Computed values

| crystal | symmetry | system | method | no. of unpaired electrons for defect charge +1 | no. of unpaired electrons for defect charge -1 | no. of unpaired electrons for defect charge -2 | no. of unpaired electrons for defect charge -3 |
|---|---|---|---|---|---|---|---|
| Ca2P2S6 | P21/c, no. 14 | phosphorus vacancy defect | r²SCAN with HSE06 band edges | 0.00 | 0.00 | 1 | 0.00 |